Simulation summary

AlBN<sub>2</sub> (space group P2<sub>1</sub>/c), compare: mixture by RPBE against the same mixture → energy in RPBE above the mixture of its competing phases 172 meV per atom